{"formula": "Ir3Ge7", "sg": "Im-3m, No. 229", "xc": "r2SCAN meta-GGA", "cell volume V (Z = 4) [Å³]": 660.4}
{"formula": "TiNb2N3", "sg": "Cm, No. 8", "xc": "BEEF-vdW", "unit-cell volume [Å³]": 127.4, "number of formula units Z": 2}